| Compound | Space group | Case | Theory | Result |
|---|---|---|---|---|
| spinel ZnIn2O4 (100) surface | Fd-3m, No. 227 | terminated by half a layer of Zn, with In2O4 beneath, from the bulk band edges | HSE06 | surface IP 6.94 eV |
| CsAuHgTe2 | Cmme, No. 67 | - | HSE06 | a 7.347 Å; unit-cell edge length b 14.77 Å; c-axis lattice parameter 7.192 Å; calculated density 6.687 g/cm³; mean nearest-neighbor separation 2.935 Å; mean Te–neighbor distance (3 nearest neighbors) 2.785 Å |
| hexagonal-diamond Ge | - | uniaxial strain ∥ [1-100]: +2%, transverse dimensions constant | GFN1-xTB (tight binding) | lowest zone-centre optic mode frequency (negative when imaginary) 50.61 cm-1 |
| SrAgP | P63/mmc | Sr on Ag's site, in the growth that favours it most | r2SCAN with HSE06 band edges | E_form (EF at midgap) 2.00 eV |